monoclinic Ba₂VBr₆ (barium vanadium bromide) [#14] by Boltzmann equation in r²SCAN+rVV10 → share of the lattice thermal conductivity that is tunnelling between modes at 300 K by the Boltzmann equation in r2SCAN 18.00 %, mean width of the phonons, as a share of their frequency, at 300 K by the Boltzmann equation in r2SCAN 3.19 %
rhombohedral MgSi₂P₂Cl₂ [#166] by Boltzmann equation in r²SCAN+rVV10 → share of the lattice thermal conductivity that is tunnelling between modes at 300 K by the Boltzmann equation in r2SCAN 1.00 %, ratio of the lattice thermal conductivity in r2SCAN with dispersion forces at 300 K in the best direction to that in the worst 35.7, lattice thermal conductivity in its worst direction at 300 K by the Boltzmann equation in r2SCAN 1.17 W/(m K), mean width of the phonons, as a share of their frequency, in r2SCAN with dispersion forces at 300 K 1.1 %, mean lattice thermal conductivity at 300 K by the Boltzmann equation in r2SCAN 28.16 W/(m K)
tetragonal Cd₂TiO₄ (cadmium titanium oxide) [#95] by Boltzmann equation in r²SCAN → share of the lattice thermal conductivity that is tunnelling between modes at 300 K by the Boltzmann equation in r2SCAN 15.90 %, ratio of the best direction's lattice thermal conductivity to the worst's at 300 K by the Boltzmann equation in r2SCAN 1.00, lattice thermal conductivity in its worst direction at 300 K by the Boltzmann equation in r2SCAN 3.67 W/(m K), mean width of the phonons, as a share of their frequency, at 300 K by the Boltzmann equation in r2SCAN 4.34 %, mean lattice thermal conductivity in r2SCAN at 300 K 3.68 W/(m K)
MgZnTe2 [Pmn21] by Boltzmann equation in r²SCAN+rVV10 → share of the lattice thermal conductivity that is tunnelling between modes at 300 K by the Boltzmann equation in r2SCAN 1.00 %, ratio of the best direction's lattice thermal conductivity to the worst's at 300 K by the Boltzmann equation in r2SCAN 1.15, lattice thermal conductivity in its worst direction at 300 K by the Boltzmann equation in r2SCAN 10.35 W/(m K), mean width of the phonons, as a share of their frequency, at 300 K by the Boltzmann equation in r2SCAN 1.00 %, mean lattice thermal conductivity in r2SCAN with dispersion forces at 300 K 11.0 W/(m K)
rhombohedral Ga₃VO₇ (gallium vanadium oxide) [#160] by Boltzmann equation in r²SCAN → share of the lattice thermal conductivity that is tunnelling between modes at 300 K by the Boltzmann equation in r2SCAN 11.28 %, ratio of the best direction's lattice thermal conductivity to the worst's at 300 K by the Boltzmann equation in r2SCAN 1.08, lattice thermal conductivity in its worst direction at 300 K by the Boltzmann equation in r2SCAN 3.92 W/(m K), mean width of the phonons, as a share of their frequency, in r2SCAN at 300 K 3.9 %, mean lattice thermal conductivity in r2SCAN at 300 K 4.14 W/(m K)
CdZn4Se4S [Imm2] by Boltzmann equation in r²SCAN → share of the lattice thermal conductivity that is tunnelling between modes at 300 K by the Boltzmann equation in r2SCAN 1.91 %, ratio of the best direction's lattice thermal conductivity to the worst's at 300 K by the Boltzmann equation in r2SCAN 1.35, lattice thermal conductivity in its worst direction at 300 K by the Boltzmann equation in r2SCAN 8.19 W/(m K), mean width of the phonons, as a share of their frequency, at 300 K by the Boltzmann equation in r2SCAN 1.17 %, mean lattice thermal conductivity at 300 K by the Boltzmann equation in r2SCAN 9.53 W/(m K)
wurtzite-derived Mg₂PN₃ by Boltzmann equation in r²SCAN → share of the lattice thermal conductivity that is tunnelling between modes at 300 K by the Boltzmann equation in r2SCAN 1.46 %, ratio of the best direction's lattice thermal conductivity to the worst's at 300 K by the Boltzmann equation in r2SCAN 1.40, lattice thermal conductivity in its worst direction at 300 K by the Boltzmann equation in r2SCAN 22.60 W/(m K), mean width of the phonons, as a share of their frequency, at 300 K by the Boltzmann equation in r2SCAN 0.92 %, mean lattice thermal conductivity in r2SCAN at 300 K 27.63 W/(m K)
trigonal Ge₂Te₃ [#162] by Boltzmann equation in r²SCAN+rVV10 → share of the lattice thermal conductivity that is tunnelling between modes at 300 K by the Boltzmann equation in r2SCAN 6.13 %, mean width of the phonons, as a share of their frequency, at 300 K by the Boltzmann equation in r2SCAN 2.52 %
orthorhombic LaScO₃ by Boltzmann equation in r²SCAN → share of the lattice thermal conductivity that is tunnelling between modes at 300 K by the Boltzmann equation in r2SCAN 8.46 %, ratio of the best direction's lattice thermal conductivity to the worst's at 300 K by the Boltzmann equation in r2SCAN 1.17, lattice thermal conductivity in its worst direction at 300 K by the Boltzmann equation in r2SCAN 4.73 W/(m K), mean width of the phonons, as a share of their frequency, at 300 K by the Boltzmann equation in r2SCAN 2.63 %, mean lattice thermal conductivity in r2SCAN at 300 K 5.2 W/(m K)
tetragonal AgCuCdSiSe₄ [#82] by Boltzmann equation in r²SCAN → share of the lattice thermal conductivity that is tunnelling between modes at 300 K by the Boltzmann equation in r2SCAN 9.71 %, ratio of the best direction's lattice thermal conductivity to the worst's at 300 K by the Boltzmann equation in r2SCAN 1.21, lattice thermal conductivity in its worst direction at 300 K by the Boltzmann equation in r2SCAN 1.01 W/(m K), mean width of the phonons, as a share of their frequency, at 300 K by the Boltzmann equation in r2SCAN 4.29 %, mean lattice thermal conductivity at 300 K by the Boltzmann equation in r2SCAN 1.15 W/(m K)
hexagonal WSi2 [P6222] by Boltzmann equation in r²SCAN → share of the lattice thermal conductivity that is tunnelling between modes at 300 K by the Boltzmann equation in r2SCAN 1.55 %, ratio of the best direction's lattice thermal conductivity to the worst's at 300 K by the Boltzmann equation in r2SCAN 1.42, lattice thermal conductivity in its worst direction at 300 K by the Boltzmann equation in r2SCAN 12.61 W/(m K), mean width of the phonons, as a share of their frequency, at 300 K by the Boltzmann equation in r2SCAN 0.72 %, mean lattice thermal conductivity in r2SCAN at 300 K 14.4 W/(m K); vs lab value: WSi2 (I4/mmm): thermal conductivity = 46 W/(m K) (298 K)
rhombohedral Fe₇Ga₅Al₁₉ intermetallic [#148] by Boltzmann equation in r²SCAN → share of the lattice thermal conductivity that is tunnelling between modes at 300 K by the Boltzmann equation in r2SCAN 56.70 %, ratio of the best direction's lattice thermal conductivity to the worst's at 300 K by the Boltzmann equation in r2SCAN 1.03, lattice thermal conductivity in its worst direction at 300 K by the Boltzmann equation in r2SCAN 1.05 W/(m K), mean width of the phonons, as a share of their frequency, at 300 K by the Boltzmann equation in r2SCAN 5.21 %, mean lattice thermal conductivity in r2SCAN at 300 K 1.07 W/(m K)
Cd2ZnSe2S [Cmc21] by Boltzmann equation in r²SCAN+rVV10 → share of the lattice thermal conductivity that is tunnelling between modes at 300 K by the Boltzmann equation in r2SCAN 2.00 %, ratio of the best direction's lattice thermal conductivity to the worst's at 300 K by the Boltzmann equation in r2SCAN 1.12, lattice thermal conductivity in its worst direction at 300 K by the Boltzmann equation in r2SCAN 4.63 W/(m K), mean width of the phonons, as a share of their frequency, at 300 K by the Boltzmann equation in r2SCAN 2.12 %, mean lattice thermal conductivity in r2SCAN with dispersion forces at 300 K 4.94 W/(m K)
tetragonal KTlIn₂TeSe₃ [#127] by Boltzmann equation in r²SCAN+rVV10 → share of the lattice thermal conductivity that is tunnelling between modes at 300 K by the Boltzmann equation in r2SCAN 25.00 %, ratio of the best direction's lattice thermal conductivity to the worst's at 300 K by the Boltzmann equation in r2SCAN 1.53, lattice thermal conductivity in its worst direction at 300 K by the Boltzmann equation in r2SCAN 0.49 W/(m K), mean width of the phonons, as a share of their frequency, at 300 K by the Boltzmann equation in r2SCAN 3.90 %, mean lattice thermal conductivity at 300 K by the Boltzmann equation in r2SCAN 0.58 W/(m K)
monoclinic Cu₂CdSiSeS₃ [#8] by Boltzmann equation in r²SCAN → share of the lattice thermal conductivity that is tunnelling between modes at 300 K by the Boltzmann equation in r2SCAN 2.67 %, ratio of the best direction's lattice thermal conductivity to the worst's at 300 K by the Boltzmann equation in r2SCAN 1.52, lattice thermal conductivity in its worst direction at 300 K by the Boltzmann equation in r2SCAN 2.97 W/(m K), mean width of the phonons, as a share of their frequency, in r2SCAN at 300 K 3.3 %, mean lattice thermal conductivity in r2SCAN at 300 K 3.94 W/(m K)
orthorhombic Zr₃AuO (zirconium gold oxide) [#63] by Boltzmann equation in r²SCAN → share of the lattice thermal conductivity that is tunnelling between modes at 300 K by the Boltzmann equation in r2SCAN 3.67 %, mean width of the phonons, as a share of their frequency, at 300 K by the Boltzmann equation in r2SCAN 2.11 %